Q: What does r2SCAN+rVV10 shifted to the HSE06 gap give for monoclinic K2PuSbS4 (P2/m, #10)?
A: The refractive index at 589 nm (perpendicular to the ab plane) is 2.40, the refractive index at 589 nm (along a) is 2.71 and the refractive index at 589 nm (along b) is 2.84.

Task: estimate the r2SCAN shifted to the HSE06 gap result for Cu2ZnSiTe2S2 (Fmm2).
Answer: refractive index at 589 nm (along a) 2.84, refractive index at 589 nm (along b) 3.22 and refractive index at 589 nm (along c) 3.34

Task: estimate the r2SCAN shifted to the HSE06 gap result for Li2AgLaCl6 (R3).
Answer: refractive index at 589 nm (across c) 1.79 and refractive index at 589 nm (along c) 1.77

Task: estimate the r2SCAN+rVV10 shifted to the HSE06 gap result for monoclinic RbAgSe3 (C2/c, #15).
Answer: refractive index at 589 nm (at 31° from c) 2.42, refractive index at 589 nm (along b) 2.98 and refractive index at 589 nm (at 46° from a) 4.30

Task: estimate the r2SCAN+rVV10 shifted to the HSE06 gap result for monoclinic MgIBr (C2/m, #12).
Answer: refractive index at 589 nm (at 10° from a) 1.99, refractive index at 589 nm (at 14° from c) 2.01 and refractive index at 589 nm (along b) 2.03

Q: What does r2SCAN shifted to the HSE06 gap give for orthorhombic Gd3NbO7 (Pnma, #62)?
A: The refractive index at 589 nm (along a) is 2.10, the refractive index at 589 nm (along b) is 2.17 and the refractive index at 589 nm (along c) is 2.13.

Task: estimate the r2SCAN+rVV10 shifted to the HSE06 gap result for monoclinic C4H8ClNO2S (P2_1/c, #14).
Answer: refractive index at 589 nm (along b) 1.69, refractive index at 589 nm (at 44° from a) 1.71 and refractive index at 589 nm (at 45° from c) 1.94

Task: estimate the r2SCAN+rVV10 shifted to the HSE06 gap result for triclinic C12H12BIN8Pb (P-1, #2).
Answer: refractive index at 589 nm (at 29° from c) 1.81, refractive index at 589 nm (at 51° from b) 1.84 and refractive index at 589 nm (at 43° from b) 1.90

Q: What does r2SCAN+rVV10 shifted to the HSE06 gap give for monoclinic C19H19NO (Cc, #9)?
A: The refractive index at 589 nm (at 27° from a) is 1.69, the refractive index at 589 nm (at 20° from c) is 1.80 and the refractive index at 589 nm (along b) is 1.86.

Task: estimate the r2SCAN+rVV10 shifted to the HSE06 gap result for triclinic C17H12N2O (P-1, #2).
Answer: refractive index at 589 nm (nearly perpendicular to the bc plane) 1.72, refractive index at 589 nm (at 47° from b) 1.84 and refractive index at 589 nm (at 36° from c) 2.56

Q: What does r2SCAN+rVV10 shifted to the HSE06 gap give for orthorhombic LiSb2F7 (Pnma, #62)?
A: The refractive index at 589 nm (along a) is 1.69, the refractive index at 589 nm (along b) is 1.73 and the refractive index at 589 nm (along c) is 1.63.

Task: estimate the r2SCAN+U shifted to the HSE06 gap result for monoclinic CsCrMoF6 (C2/c, #15).
Answer: refractive index at 589 nm (at 10° from c) 1.45, refractive index at 589 nm (at 12° from a) 1.47 and refractive index at 589 nm (along b) 1.47

Task: estimate the r2SCAN shifted to the HSE06 gap result for YMgB5O10 (P21/c).
Answer: refractive index at 589 nm (at 20° from a) 1.70, refractive index at 589 nm (along b) 1.71 and refractive index at 589 nm (at 60° from c) 1.73

Q: What does r2SCAN shifted to the HSE06 gap give for trigonal LiMgInCl6 (P-31c, #163)?
A: The refractive index at 589 nm (across c) is 1.80 and the refractive index at 589 nm (along c) is 1.78.

Q: What does r2SCAN shifted to the HSE06 gap give for Li3AlH6 (P21/c)?
A: The refractive index at 589 nm (along b) is 1.92, the refractive index at 589 nm (at 6° from a) is 1.94 and the refractive index at 589 nm (nearly perpendicular to the ab plane) is 1.96.

Task: estimate the r2SCAN shifted to the HSE06 gap + SOC result for hexagonal KPb2(CO3)2F (P6_3/mmc, #194).
Answer: refractive index at 589 nm (across c) 2.04 and refractive index at 589 nm (along c) 1.79